DFT results

| formula | space group | functional | result |
|---|---|---|---|
| Co3AgCu3 | Cm | MACE-MPA-0 (machine-learned potential) | unit cell volume (Z = 2) 174.8 Å³; volume per atom 12.49 Å³ |
| CeSiBO5 | P31 | r²SCAN | volume of the conventional unit cell (Z = 3) 272.4 Å³; volume per atom 11.35 Å³ |
| MoAl12 | Im-3 | PET-OMAD-S (machine-learned potential) | unit cell volume 427.3 Å³; number of formula units Z 2 |
| ZnCo2O3 | Cmc21 | r²SCAN+U | unit cell volume (Z = 4) 285.8 Å³; volume per atom 11.91 Å³ |
| ScIr2Ga | Fm-3m | SevenNet-l3i5 (machine-learned potential) | unit cell volume 246.8 Å³; number of atoms in the cell 16; volume per atom 15.43 Å³ |
| ordered Ca2Cu4Si0.5Ge0.5As3 | I-42m | HSE | unit cell volume (40 atoms) 702.0 Å³ |
| HgZn2Te3 | P3m1 | PET-OMat-S (machine-learned potential) | unit cell volume (Z = 1) 191.5 Å³ |
| BaAuO2 | C2/m | LDA | conventional cell volume (Z = 4) 273.8 Å³ |